{"formula": "C14 CeOs2", "sg": "P63/mmc", "xc": "r²SCAN", "unit-cell volume [Å³]": 218.6, "number of atoms in the cell": 12, "volume per atom [Å³]": 18.22}
{"formula": "MnBiSbO6", "sg": "P312", "xc": "r²SCAN", "unit-cell volume [Å³]": 113.9, "number of formula units Z": 1}
{"formula": "Ba4MgO5", "sg": "I4/m", "xc": "r²SCAN", "unit-cell volume (Z = 2) [Å³]": 375.6}
{"formula": "YInN2", "sg": "P-3m1", "xc": "r²SCAN", "unit-cell volume [Å³]": 55.64, "number of formula units Z": 1}
{"formula": "C40 NbSi2", "sg": "P6422", "xc": "GGA-PBEsol", "unit-cell volume [Å³]": 129.4, "number of atoms in the cell": 9}
{"formula": "Ca(SCN)2", "sg": "C2/c", "xc": "r²SCAN+rVV10", "unit-cell volume (28 atoms) [Å³]": 470.1}
{"formula": "Ag3Ge", "sg": "Pm-3m", "xc": "PET-OMAD-S (machine-learned potential)", "unit-cell volume [Å³]": 67.39, "number of formula units Z": 1}
{"formula": "TiMoS2Te2", "sg": "P-6m2", "xc": "optPBE-vdW", "unit-cell volume (6 atoms) [Å³]": 137.1}
{"formula": "Hf3TiFe2", "sg": "Amm2", "xc": "r²SCAN", "remark": "doubtful", "unit-cell volume [Å³]": 204.8, "number of atoms in the cell": 12}
{"formula": "Sr3CaPt2Cu2Al8", "sg": "Cm", "xc": "GGA-PBEsol", "unit-cell volume [Å³]": 665.0, "number of formula units Z": 2}
{"formula": "Zn2SiO4", "sg": "Pnma", "xc": "r²SCAN", "unit-cell volume (Z = 4) [Å³]": 295.1, "volume per atom [Å³]": 10.54}
{"formula": "InMo2N3", "sg": "P-3m1", "xc": "r²SCAN", "unit-cell volume [Å³]": 70.68, "number of atoms in the cell": 6}
{"formula": "rock-salt NbC", "sg": "Fm-3m", "xc": "HISS", "unit-cell volume [Å³]": 87.53, "number of formula units Z": 4, "volume per atom [Å³]": 10.94}
{"formula": "YGeO", "sg": "P4/nmm", "xc": "r²SCAN", "unit-cell volume (Z = 2) [Å³]": 110.0}
{"formula": "YSc2InN4", "sg": "I4/mmm", "xc": "r²SCAN", "unit-cell volume (Z = 2) [Å³]": 201.5, "volume per atom [Å³]": 12.59}
{"formula": "BaPdAs", "sg": "P-6m2", "xc": "PET-OMat-S (machine-learned potential)", "unit-cell volume (3 atoms) [Å³]": 80.66}
{"formula": "Li3Zn2Bi2", "sg": "C2/m", "xc": "PET-MAD-S 1.6 (machine-learned potential)", "unit-cell volume (Z = 2) [Å³]": 284.0, "volume per atom [Å³]": 20.28}
{"formula": "zabuyelite (Li2CO3)", "sg": "C2/c", "xc": "optB86b-vdW", "unit-cell volume [Å³]": 234.0, "number of formula units Z": 4, "volume per atom [Å³]": 9.750}
{"formula": "MoFe2Ge", "sg": "Ama2", "xc": "PET-OMat-S (machine-learned potential)", "unit-cell volume [Å³]": 210.5, "number of formula units Z": 4}
{"formula": "HfRhNiSn", "sg": "F-43m", "xc": "HISS", "unit-cell volume (Z = 4) [Å³]": 254.0}
{"formula": "InGaAl2P4", "sg": "Amm2", "xc": "PET-MAD-S 1.6 (machine-learned potential)", "unit-cell volume [Å³]": 347.1, "number of formula units Z": 2}
{"formula": "Rh2CuAl4", "sg": "I4/mmm", "xc": "PET-OMat-S (machine-learned potential)", "unit-cell volume [Å³]": 204.6, "number of atoms in the cell": 14}
{"formula": "ilmenite-type MgGeO3", "xc": "r²SCAN", "unit-cell volume (hexagonal axes) [Å³]": 291.0, "number of formula units Z": 6}
{"formula": "Hf2Ni2GaBi", "sg": "I-42d", "xc": "r²SCAN", "unit-cell volume [Å³]": 438.6, "number of atoms in the cell": 24, "volume per atom [Å³]": 18.28}
{"formula": "NaAgC2N2", "sg": "R-3m", "xc": "GAM", "unit-cell volume (hexagonal axes) [Å³]": 346.3, "number of atoms in the cell": 18}
{"formula": "PbSnSSe", "sg": "P4/mmm", "xc": "LAK", "unit-cell volume [Å³]": 115.2, "number of atoms in the cell": 4, "volume per atom [Å³]": 28.79}
{"formula": "Cs2PbO3", "sg": "Cmcm", "xc": "AM05", "unit-cell volume (24 atoms) [Å³]": 545.6}
{"formula": "Co6PtNi2", "sg": "P-3m1", "xc": "HISS", "remark": "doubtful", "unit-cell volume [Å³]": 117.4, "number of atoms in the cell": 9}
{"formula": "Ta2Si", "sg": "I4/mcm", "xc": "PET-OMAD-S (machine-learned potential)", "unit-cell volume [Å³]": 189.8, "number of atoms in the cell": 12}
{"formula": "SrCaGa4O8", "sg": "Imm2", "xc": "r²SCAN", "unit-cell volume [Å³]": 388.6, "number of atoms in the cell": 28}
{"formula": "Hg8STe7", "sg": "Pmmm", "xc": "GGA-PBEsol", "unit-cell volume [Å³]": 421.8, "number of formula units Z": 1}
{"formula": "Li2Pd3Pt9Cd2", "sg": "Fmm2", "xc": "r²SCAN", "unit-cell volume [Å³]": 969.2, "number of formula units Z": 4}